First-principles data

Q: What does HISS give for Y<sub>6</sub>Ge<sub>3</sub>Se<sub>2</sub>S (space group C2/m, monoclinic)?
A: The cell volume (Z = 2) is 590.1 Å³.

Q: What does PET-OMat-S (machine-learned potential) give for Ga3AlPAs3 (space group Pmm2)?
A: The volume of the conventional unit cell (8 atoms) is 183.8 Å³.

Q: What does r²SCAN give for YInSn<sub>2</sub> (space group P4/mmm, tetragonal)?
A: The unit cell volume is 101.9 Å³ and the number of atoms in the cell is 4.

Q: What does r²SCAN give for NaCaFeH<sub>6</sub> (space group F-43m, cubic)?
A: The unit cell volume (36 atoms) is 347.4 Å³.

Q: What does MACE-MPA-0 (machine-learned potential) give for WAs (space group I4<sub>1</sub>md, tetragonal)?
A: The unit cell volume is 128.2 Å³, the number of atoms in the cell is 8 and the volume per atom is 16.03 Å³.

Q: What does GFN1-xTB (tight binding) give for In<sub>3</sub>Al<sub>2</sub>P<sub>3</sub>As<sub>2</sub> (space group R3m, rhombohedral)?
A: The unit cell volume (hexagonal axes) is 734.2 Å³ and the number of formula units Z is 3.

Task: estimate the SevenNet-0 (machine-learned potential) result for Hf2SnO6 (space group P-3m1).
Answer: cell volume 100.4 Å³ and number of atoms in the cell 9

Task: estimate the r²SCAN result for Gd<sub>3</sub>ONTe<sub>2</sub> (space group Pnma, orthorhombic).
Answer: cell volume (Z = 4) 673.1 Å³

Task: estimate the DFT-LDA result for wurtzite zinc telluride (space group P6<sub>3</sub>mc, hexagonal).
Answer: unit cell volume 107.9 Å³ and number of atoms in the cell 4

Q: What does DFT-LDA give for LaSn<sub>3</sub>P<sub>4</sub> (space group Pm-3m, cubic)?
A: The volume of the unit cell (Z = 1) is 179.8 Å³.

Q: What does r2SCAN+D3(BJ) give for AtBr<sub>2</sub>F (space group Cmc2<sub>1</sub>, orthorhombic)?
A: The unit cell volume is 465.4 Å³ and the number of atoms in the cell is 16.

Task: estimate the DFT-LDA result for Ga<sub>4</sub>PAs<sub>3</sub> (space group Amm2, orthorhombic).
Answer: volume of the conventional unit cell (16 atoms) 349.6 Å³

Q: What does GGA-PBE give for B19 VPt (space group Pmma)?
A: The unit cell volume (Z = 2) is 57.68 Å³ and the volume per atom is 14.42 Å³.

Task: estimate the r²SCAN result for Cd<sub>2</sub>HgSSe<sub>2</sub> (space group P3m1, trigonal).
Answer: volume of the unit cell 167.3 Å³ and number of atoms in the cell 6

Q: What does TM give for Ti<sub>10</sub>AlGa (space group C2/m, monoclinic)?
A: The cell volume is 396.6 Å³ and the number of formula units Z is 2.

Q: What does HSE give for V<sub>2</sub>NbGa<sub>2</sub> (space group P4/mbm, tetragonal)?
A: The unit cell volume (10 atoms) is 147.7 Å³.